When Si-XII is calculated with SCC-DFTB (tight binding), the cell volume V (hexagonal axes, 24 atoms) is 435.9 Å³.

We ran r²SCAN on hcp Ag (space group P63/mmc) and found that its cell volume V (2 atoms) is 34.75 Å³.

When Ga3AlPBi3 (space group #25) is calculated with vdW-DF3-opt1, the cell volume V is 229.4 Å³, the number of atoms in the cell is 8 and the volume per atom is 28.67 Å³.

When ZrTi4C4 (space group #87) is calculated with r²SCAN, the cell volume V is 214.9 Å³, the number of formula units Z is 2 and the volume per atom is 11.94 Å³.

We ran LDA on In3As2Sb (space group P3m1) and found that its cell volume V is 177.8 Å³ and its number of atoms in the cell is 6.

When Mo2NpO6 (space group #136) is calculated with r2SCAN+U, the cell volume V is 229.3 Å³, the number of atoms in the cell is 18 and the volume per atom is 12.74 Å³.

When InScN2 (space group #156) is calculated with PET-OMAD-S (machine-learned potential), the cell volume V is 59.07 Å³ and the number of formula units Z is 1.

We ran r²SCAN on CaAgP (space group P-62m) and found that its cell volume V is 179.1 Å³ and its number of formula units Z is 3.

We ran rMS-RPBEl on hexagonal WN (space group #187) and found that its cell volume V (Z = 1) is 20.47 Å³.

We ran r2SCAN+D3(BJ) on CdK2GeSe4 (space group #121) and found that its cell volume V is 429.7 Å³ and its number of formula units Z is 2.

We ran PBEsol on Al2GaInN4 (space group #82) and found that its cell volume V (16 atoms) is 188.6 Å³ and its volume per atom is 11.79 Å³.

When H3CdSI3 (space group #1) is calculated with rVV10, the cell volume V is 229.6 Å³, the number of atoms in the cell is 8 and the volume per atom is 28.70 Å³.

We ran LDA on AlIn4P3As2 (space group #160) and found that its cell volume V (hexagonal axes, 30 atoms) is 745.3 Å³.

When InSc3BN5 (space group #44) is calculated with PET-OMAD-S (machine-learned potential), the cell volume V (Z = 2) is 219.9 Å³.

We ran r2SCAN+U on VAsO3 (space group #62) and found that its cell volume V (20 atoms) is 217.4 Å³.

We ran PBEsol on TaSbO4 (space group Cc) and found that its cell volume V (24 atoms) is 325.0 Å³.

We ran CHGNet 0.3.0 (machine-learned potential) on NbAl5 (space group P6322) and found that its cell volume V is 193.2 Å³, its number of atoms in the cell is 12 and its volume per atom is 16.10 Å³.

We ran PBEsol on CdZn3Se3Te (space group R3m) and found that its cell volume V (hexagonal axes, 24 atoms) is 602.2 Å³.

We ran PBE on Rb2PtF6 (space group P-3m1) and found that its cell volume V (Z = 1) is 160.4 Å³.

We ran r2SCAN+rVV10 on C4H5AsO4S (space group #2) and found that its cell volume V is 354.8 Å³ and its number of atoms in the cell is 30.

When Sn4In2Pd3Ni3 (space group #44) is calculated with r2SCAN+rVV10, the cell volume V (Z = 2) is 445.2 Å³ and the volume per atom is 18.55 Å³.

We ran MACE-MPA-0 (machine-learned potential) on TaCo (space group Cmcm) and found that its cell volume V (8 atoms) is 113.9 Å³ and its volume per atom is 14.24 Å³.

When Sn2Si7C (space group R3m) is calculated with MACE-MPA-0 (machine-learned potential), the cell volume V (hexagonal axes, Z = 3) is 631.8 Å³.

When AlInF4 (space group #140) is calculated with r²SCAN, the cell volume V (24 atoms) is 328.3 Å³.

When Sn4Mn6YGe2 (space group #191) is calculated with r²SCAN, the cell volume V is 232.7 Å³ and the number of atoms in the cell is 13.

We ran MACE-MPA-0 (machine-learned potential) on CsYIn2Br6 (space group R3) and found that its cell volume V (hexagonal axes) is 1328 Å³, its number of formula units Z is 3 and its volume per atom is 44.27 Å³.

We ran rVV10 on Sn3TeSe5 (space group #156) and found that its cell volume V is 251.7 Å³ and its number of atoms in the cell is 9.

When Ca3LiCCl3 (space group #221) is calculated with r2SCAN+rVV10, the cell volume V is 161.7 Å³ and the number of formula units Z is 1.

We ran PBEsol on HfZrTiGeO8 (space group P222) and found that its cell volume V (12 atoms) is 123.3 Å³.

When NiZrHfP (space group #6) is calculated with MACE-MPA-0 (machine-learned potential), the cell volume V is 130.9 Å³, the number of atoms in the cell is 8 and the volume per atom is 16.36 Å³.

We ran r2SCAN+U on V5Mg8O16 (space group #12) and found that its cell volume V is 592.2 Å³, its number of formula units Z is 2 and its volume per atom is 10.21 Å³.

We ran rVV10 on K2Mn(SO4)2·2H2O (space group #2) and found that its cell volume V (38 atoms) is 449.5 Å³ and its volume per atom is 11.83 Å³.